DFT results

When KIn2PTe2 (P-4m2) (temperature: 300, mass of: K, mass: 6.9) is calculated with Boltzmann equation in r²SCAN+rVV10, with K's mass set to 6.9, the average lattice thermal conductivity at 300 K (BTE, r2SCAN) with the atomic mass of one element changed is 3.22 W/(m K), the phonon thermal conductivity κph in the highest-κ direction at 300 K, from the Boltzmann equation with r2SCAN and a modified mass for one element is 4.11 W/(m K), the r2SCAN BTE phonon thermal conductivity κph in the direction of poorest heat conduction at 300 K, with one element assigned a different mass is 1.43 W/(m K), the κ_lat anisotropy ratio (max/min) at 300 K from the r2SCAN phonon BTE with mass substitution on a single element is 2.88, the r2SCAN BTE isotope-pure κph at T = 300 K, averaged over directions, with one element assigned a different mass is 3.26 W/(m K) and the average phonon linewidth-to-frequency ratio at 300 K from the r2SCAN Boltzmann transport equation with the mass of one element modified is 2.70 %.

When Zn4TeS3 (R3m) (temperature: 300, grain: 20, mass of: Zn, mass: 112.4) is calculated with Boltzmann equation in r²SCAN+rVV10, with Zn's mass set to 112.4, the average lattice thermal conductivity at 300 K (BTE, r2SCAN) with the atomic mass of one element changed is 11.08 W/(m K), the phonon thermal conductivity κph in the highest-κ direction at 300 K, from the Boltzmann equation with r2SCAN and a modified mass for one element is 11.85 W/(m K), the r2SCAN BTE phonon thermal conductivity κph in the direction of poorest heat conduction at 300 K, with one element assigned a different mass is 9.54 W/(m K), the κ_lat anisotropy ratio (max/min) at 300 K from the r2SCAN phonon BTE with mass substitution on a single element is 1.24, the r2SCAN BTE isotope-pure κph at T = 300 K, averaged over directions, with one element assigned a different mass is 11.73 W/(m K) and the average phonon linewidth-to-frequency ratio at 300 K from the r2SCAN Boltzmann transport equation with the mass of one element modified is 1.00 %.

When Bi2Al4O9 (Pbam) (temperature: 300, mass of: Bi, mass: 27.0) is calculated with Boltzmann equation in r²SCAN, with Bi's mass set to 27, the average lattice thermal conductivity at 300 K (BTE, r2SCAN) with the atomic mass of one element changed is 11.39 W/(m K), the phonon thermal conductivity κph in the highest-κ direction at 300 K, from the Boltzmann equation with r2SCAN and a modified mass for one element is 13.19 W/(m K), the r2SCAN BTE phonon thermal conductivity κph in the direction of poorest heat conduction at 300 K, with one element assigned a different mass is 9.34 W/(m K), the κ_lat anisotropy ratio (max/min) at 300 K from the r2SCAN phonon BTE with mass substitution on a single element is 1.41, the r2SCAN BTE isotope-pure κph at T = 300 K, averaged over directions, with one element assigned a different mass is 11.49 W/(m K) and the average phonon linewidth-to-frequency ratio at 300 K from the r2SCAN Boltzmann transport equation with the mass of one element modified is 1.06 %.